ZnMgF4 (space group Pnc2) by DFT-r2SCAN -> mean on-site interatomic force constant (IFC) for Mg 189 N/m, mean on-site interatomic force constant (IFC) for Zn 181 N/m, mean on-site interatomic force constant (IFC) for F 120 N/m
Rh2Ni3La (space group Cmmm) by DFT-r2SCAN -> density of electronic states at εF 1.00 per eV per atom
NbIr/Ge(100) by DFT-r2SCAN -> interfacial energy per unit area (γ_int) 0.86 J/m²
V2CaSrO6 (space group Pmc21) by r²SCAN+U -> calculated direct gap Eg^dir 0.36 eV
Ga4HgP4Te (space group R3m), ε_biax = -1.2% in the (0001) plane by DFT (LDA) -> cell volume per atom 22 Å^3/atom
CaPdIn2 (space group Cmcm) by DFT-r2SCAN -> plasma frequency ωp 4.78 eV, Fermi velocity vF (rms) 7.04 ×10⁵ m/s, figure of merit ρ0λ 16.0 ×10⁻¹⁶ Ω m², min. plasma freq. 4.12 eV, largest principal plasma frequency 5.36 eV, ρ × λ (best axis) 13.4 ×10⁻¹⁶ Ω m²
Ba6OSe3S2 (space group C2/m), conduction electrons by r²SCAN+SOC -> Seebeck coefficient (1e+18 cm⁻³ doping, 300 K) -470 μV K⁻¹, Seebeck coefficient (1e+19 cm⁻³ doping, 300 K) -282 μV K⁻¹, Seebeck coefficient (1e+20 cm⁻³ doping, 300 K) -128 μV K⁻¹, Seebeck coefficient (1e+21 cm⁻³ doping, 300 K) -30 μV K⁻¹
Ba3ScZn4 (space group P4/mmm) by DFT-r2SCAN -> density of electronic states at εF 0.64 per eV per atom